{"compound": "lanarkite-type MoPb2O5 (001)", "method": "DFT-r2SCAN", "specific surface energy [J/m2]": 0.38}
{"compound": "LaAgZnAs2", "space_group": "P3m1", "system": "(0001) surface", "method": "DFT-r2SCAN", "remark": "may be polar", "specific surface energy [J/m2]": 0.60}
{"compound": "ordered Cd0.8Hg0.2S0.6Se0.4 (100)", "space_group": "Imm2", "system": "d_slab = 8.4 Å", "method": "DFT-r2SCAN", "specific surface energy [J/m2]": 0.36}
{"compound": "CaSbSe2F (001)", "space_group": "P4/nmm", "system": "Se-terminated, with Sb beneath", "method": "r2SCAN+rVV10", "specific surface energy [J/m2]": 0.23}
{"compound": "SnBaLi2Se4 (001)", "space_group": "I-42m", "method": "DFT-r2SCAN", "specific surface energy [J/m2]": 0.45}
{"compound": "NbScO4 (110)", "space_group": "C2/c", "system": "d_slab = 9.0 Å", "method": "r2SCAN+D3(BJ)", "specific surface energy [J/m2]": 1.27}
{"compound": "W3ScN6 (10-13)", "space_group": "P6_3/mcm", "method": "DFT-r2SCAN", "specific surface energy [J/m2]": 1.14}
{"compound": "SiSe2 (101)", "space_group": "I-42d", "method": "r2SCAN+rVV10", "specific surface energy [J/m2]": 0.72}
{"compound": "CoFe2Mn2 (010)", "space_group": "Fmmm", "system": "d_slab = 5.9 Å", "method": "PET-OMat-S (machine-learned potential)", "specific surface energy [J/m2]": 2.37}
{"compound": "PtSeS", "space_group": "P3m1", "system": "(0001) surface", "method": "r2SCAN+D4", "specific surface energy [J/m2]": 0.20}
{"compound": "SnSbSe3", "space_group": "P21/m", "system": "(101) surface, ending in Sb over Se", "method": "r2SCAN+rVV10", "specific surface energy [J/m2]": 0.34}
{"compound": "ZnSe (11-20)", "space_group": "R3m", "system": "d_slab = 9.9 Å", "lab value": "ZnSe (F-43m): surface energy = 0.6 J/m² ((110) face, fracture energy, fracture experiments)", "method": "Stillinger-Weber (force field)", "specific surface energy [J/m2]": 0.95}